First-principles data

SrCaPb2O6 (space group Pmc21) was studied in r2SCAN meta-GGA, where its unit cell volume equals 284.6 Å³ and its number of formula units Z equals 2.
cubic Laves phase YbAl2 was studied in r2SCAN0, where its conventional cell volume equals 499.7 Å³ and its number of formula units Z equals 8.